Computed values

[r²SCAN + SOC] Sc3AsTe3 (P21/m) (remark: The undoped crystal's own electrons and holes change the coefficient by 10 μV/K or more up to 10²⁰ per cm³ at 300 K, up to 10²¹ at 600 K and up to 10²¹ at 900 K, and the second set's often at heavier doping and lower temperature too. Those values, of which some even have their sign reversed, hang on the overlap, and on giving electrons and holes the same relaxation time. r2SCAN can close a real gap): intrinsic conductivity per unit relaxation time (σ/τ) along the best-conducting principal axis at room temperature = 47 ×10¹⁸ per Ω m s, intrinsic conductivity per unit relaxation time (σ/τ) along the best-conducting principal axis at T = 600 K = 54 ×10¹⁸ per Ω m s, intrinsic conductivity per unit relaxation time (σ/τ) along the best-conducting principal axis at T = 900 K = 62 ×10¹⁸ per Ω m s, intrinsic conductivity per relaxation time σ/τ at room temperature along the second most conductive axis = 36 ×10¹⁸ per Ω m s, intrinsic conductivity per relaxation time σ/τ at 600 K along the second most conductive axis = 40 ×10¹⁸ per Ω m s, intrinsic conductivity per relaxation time σ/τ at 900 K along the second most conductive axis = 43 ×10¹⁸ per Ω m s
[HSE06 + SOC] monoclinic lithium hexatitanate (Li2Ti6O13) (C2/m), CB electrons (remark: The electrons are so heavy that they may hop rather than move in bands, which the calculation assumes): thermopower at 900 K for a doping level of 1e+18 cm⁻³ = -857 uV/K, thermopower at 900 K for a doping level of 1e+19 cm⁻³ = -658 uV/K, thermopower at 900 K for a doping level of 1e+20 cm⁻³ = -460 uV/K, thermopower at 900 K for a doping level of 1e+21 cm⁻³ = -261 uV/K
[r2SCAN] monoclinic Mn1 Na2 S6 Sc2 (C2/m): CBM effective mass = 2.40 m_0
[r²SCAN+rVV10 (on a learned potential's structures, which DFT didn't relax again where its forces were small, with any size correction from that potential's own relaxations)] Rb2SnCl6 (Fm-3m), ion: Rb, by: vacancy, directions: 1 (remark: here with no correction for the supercell's size): E_m(V_Rb) along the lowest-barrier path = 1.34 eV
[r2SCAN] rhombohedral Am1 O12 Sb5 (R-3m): E_hull = 11 meV per atom, atomization energy per atom = 4.50 eV atom⁻¹, crystal density = 6.92 g/cm^3, formation energy per atom including spin-orbit coupling = -1.765 eV atom⁻¹
[r²SCAN+U] monoclinic Cl2 Ni1 O6 Se2 Sr2 (P2_1/c): elastic modulus c44 = 33.1 GPa, elastic modulus c55 = 29.6 GPa, elastic modulus c66 = 39.1 GPa, elastic modulus c15 = -9.9 GPa, elastic modulus c25 = 7.1 GPa, elastic modulus c35 = 0.2 GPa
[r2SCAN] tetragonal Na1 O8 Pu1 Se1 W1 (I-4): V/N = 13.2 Å³/atom
[r²SCAN+U] rhombohedral Co1 O6 W1 Zn2 (R3): magnetic moment per atom = 0.00 μB/atom